formula	symmetry	system	measured	functional	remark	result
Ca3YSi4	Pmm2	-	-	r²SCAN	-	ΔHf -0.66 eV per atom
Al0.0625Ga0.9375As0.5625Sb0.4375/In0.4375Al0.0625Ga0.5As heterojunction, (001) orientation, at the in-plane lattice constant of InP	-	-	-	HSE06 with spin–orbit coupling	-	conduction band offset of In0.4375Al0.0625Ga0.5As with respect to Al0.0625Ga0.9375As0.5625Sb0.4375 -0.364 eV; valence band offset of Al0.0625Ga0.9375As0.5625Sb0.4375 with respect to In0.4375Al0.0625Ga0.5As 0.351 eV; calculated Eg(Al0.0625Ga0.9375As0.5625Sb0.4375) 0.764 eV; calculated Eg(In0.4375Al0.0625Ga0.5As) 0.751 eV
GeO2 on Ge(001)	-	-	the interface of Ge with GeO2: valence band offset = 3.8 eV (Ge's edge is the higher)	r2SCAN with dielectric-dependent hybrid r2SCAN band edges	a learned potential made the glass; this method missed its lab check	hole injection barrier 4.66 eV; internal photoemission barrier 2.63 eV
Zr3Co4Ge2Si2	Immm	-	-	MACE-MPA-0 (machine-learned potential)	-	volume 14.7 A^3/atom
amorphous Sn72Al19Ga9 oxide	-	-	-	r²SCAN	a learned potential made the glass	zero-frequency dielectric constant 13.930
In4As3P	P-43m	P interstitial	-	r2SCAN+rVV10 with HSE06 band edges	-	ε(+/0) − Ev 0.60 eV; Ec − ε(+/0) 0.05 eV
AgCu2AsS4	Pmn2_1	-	-	r²SCAN	-	ΔHf -0.26 eV per atom
wurtzite ZnO	P6_3mc	Si-Sn pair (Si_Zn–Sn_Zn)	-	HSE06	shallow levels aren't counted	lowest charge at which the defect is stable 2 e
V2O5(001) covered by GaS(0001)	-	-	-	r2SCAN+rVV10	-	work of separation W_sep 0.212 J/m2; shortest distance across the interface 3.10 Å; interface dipole Δ -1.35 eV
ScHBrCl	P-6m2	-	-	r2SCAN+rVV10 shifted to the HSE06 gap	-	RI (long-wavelength limit) 2.19; optical permittivity ε_opt 4.78; index of refraction at 589 nm 2.28; static electronic birefringence 0.138; Δn(589 nm) 0.176; V-number 18
KTlSiTe2S	C2/m	-	-	r2SCAN+rVV10	-	energy above the hull (EAH) 10 meV atom⁻¹; atomization energy per atom 3.39 eV per atom; crystallographic density Dx 4.76 g cm⁻³; heat of formation with spin-orbit effects included -0.675 eV per atom
Sc4Te5Se	C2/m	-	-	r2SCAN+rVV10	-	F_vib(50 K) 24 meV atom⁻¹; F_vib(100 K) 19 meV atom⁻¹; F_vib(200 K) -5 meV atom⁻¹; F_vib(298 K) -41 meV atom⁻¹; F_vib(600 K) -192 meV atom⁻¹; F_vib(1000 K) -454 meV atom⁻¹